Computed values

- Bi(0001)/hexagonal La(0001): r2SCAN+rVV10 work of separation 2.55 J/m2, minimum interfacial distance 3.18 Å, work function difference (film minus the substrate) 0.762 eV
- Bi2TeO6(110)/RuP2(010): r2SCAN+rVV10 work of separation 1.96 J/m2, minimum interfacial distance 1.51 Å, interface dipole barrier -1.79 eV